Computed values

crystal & space group & case & theory & remark & result \\
\hline
hexagonal tin sulfide SnS₂ & P6₃/mmc & (112̄3) face & r2SCAN+rVV10 & perhaps lowered by a distortion & specific surface energy 0.3 J m⁻² \\
tetragonal sodium thallium gadolinium fluoride NaTl₂GdF₆ & I4/m & - & r²SCAN & - & magnitude of the Gd spin magnetic moment with spin-orbit coupling 6.81 μB; total spin magnetic moment with spin-orbit coupling 6.97 μB per formula unit \\
orthorhombic gallium aluminum nitride GaAlN₂ & Pmc2₁ & Vac_{N} center, site 2b at 0.5 0.34 0.87, in the growth that favours it most & r2SCAN with HSE06 band edges & further charges may be stable & defect formation energy ΔH_D,q (q = +3, E_F = E_V) -1.19 eV; defect formation energy ΔH_D,q (q = +2, E_F = E_V) -0.55 eV; defect formation energy ΔH_D,q (q = +1, E_F = E_V) 0.14 eV; defect formation energy ΔH_D,q (q = 0, E_F = E_V) 3.84 eV; defect formation energy ΔH_D,q (q = -1, E_F = E_V) 8.03 eV; defect formation energy ΔH_D,q (q = -2, E_F = E_V) 12.87 eV \\
rhombohedral vanadium manganese cobalt silicide V₂Mn₃CoSi₂ & R3m & Pt_{Co} center, 1 in 4 & HSE & - & electronic density of states near the Fermi level (within about 0.4 eV) 0.392 states/eV per atom \\